Computed values

## antiperovskite La3InO (Pm-3m), (100) surface
r²SCAN results
remark: on the La2O side of (100), with the saddle 1.49 eV below the gas
r2SCAN E_act for surface dissociation of N2 (gas-phase initial state): 0.00 eV